First-principles data

InBAsP (No. 25) was studied in DFT-PBEsol, where its unit-cell volume (4 atoms) equals 74.52 Å³. Hg2Zn5S5Te2 (R3m) was studied in PET-OMat-S (machine-learned potential), where its unit-cell volume (hexagonal axes, 42 atoms) equals 1037 Å³. Within DFT (r2SCAN), CaZrNb$_2$B$_8$ (No. 71) is found to have a unit-cell volume of 239.8 Å³, a number of formula units Z of 2 and a volume per atom of 9.990 Å³. Within DFT-PBEsol, Ti$_4$CN$_3$ (No. 221) is found to have a unit-cell volume (Z = 1) of 75.49 Å³. Within DFT (r2SCAN), Y$_7$Ir$_3$ (No. 186) is found to have a unit-cell volume of 521.8 Å³ and a number of formula units Z of 2. CdNbF$_6$ (No. 225) was studied in MS1, where its unit-cell volume equals 601.4 Å³ and its number of atoms in the cell equals 32. ZrTi$_4$VN$_6$ (No. 156) was studied in HSE12, where its unit-cell volume (Z = 1) equals 114.3 Å³ and its volume per atom equals 9.524 Å³. stannite Cu$_2$CdGeS$_4$ was studied in DFT (r2SCAN), where its unit-cell volume equals 316.3 Å³ and its number of formula units Z equals 2.